[r2SCAN with HSE06 band edges] olivine-type Mg2SiSe4, Co at the Mg position, 4a site (0, 0, 0), most favorable growth conditions for the defect: formation energy with Fermi level in mid gap = 0.32 eV
[r2SCAN+rVV10] Ba6Hf5S16 in I4/mmm: elastic constant (C11) = 159 GPa, elastic constant (C12) = 35.2 GPa, elastic constant (C13) = 37.4 GPa, elastic constant (C33) = 146 GPa, elastic constant (C44) = 31.3 GPa, elastic constant (C66) = 36.9 GPa
[HSE06] triclinic Ba2Ru7O18 (001) in P-1, No. 2, terminated by O over Ru, from the bulk band edges: surface ionization energy = 6.18 eV
[HSE06, corrected for spin-orbit coupling] cubic EuRu4Sb12 in Im-3, No. 204: formation energy = -0.44 eV/atom
[HSE06 + SOC] orthorhombic ZrOsSi in Pnma, No. 62, free carriers (electrons): Seebeck coefficient at 300 K (doping 1e+18 per cm³) = 62 μV/K, Seebeck coefficient at 300 K (doping 1e+19 per cm³) = -4 μV/K, Seebeck coefficient at 300 K (doping 1e+20 per cm³) = -191 μV/K, Seebeck coefficient at 300 K (doping 1e+21 per cm³) = -96 μV/K
[r2SCAN] PrSc3(BO3)4 in C2/c, at 600 K: frequency below which heat is carried (50%) = 100 cm-1, frequency below which heat is carried (90%) = 377 cm-1
[r2SCAN+rVV10] rhombohedral BiScSe3 in R3m, No. 160: quadrupole coupling size (Bi) = 1.82 MHz, highest NQR line (Bi) = 0.303 MHz
[r2SCAN] orthorhombic Y4CuS3 (201) in Cmmm, No. 65: work function = 2.87 eV